DFT results

Zr2CS MAX phase by DFT (r2SCAN) => product λ⟨ω²⟩ of EPC constant and mean square phonon frequency in r2SCAN, with any SOC correction 242 meV², ωln 30.5 meV
La3HgO in Imma by Eliashberg theory (on r2SCAN's linear response, with PBEsol's spin-orbit correction) => product λ⟨ω²⟩ of EPC constant and mean square phonon frequency in r2SCAN, with any SOC correction 111 meV², logarithmic average phonon frequency ω_log in r2SCAN, including any spin-orbit correction 8.9 meV